First-principles data

Task: estimate the PBE+D3(BJ) result for a freestanding sheet of monoclinic molybdenum tin telluride (Mo₃SnTe₈) (space group Pm) (2-layer slab).
Answer: cleavage energy Ecl 0.59 J/m^2